Experiment gives the interface of Ge with CdS a valence band offset of 1.73 eV (Ge's edge is the higher). According to HSE06 + SOC, Ge/CdS on In0.1875Al0.1875Ga0.625As(110) has a hole barrier from the first layer into the second of 1.89 eV, a calculated first layer's gap of 0.436 eV and a calculated second layer's gap of 2.07 eV.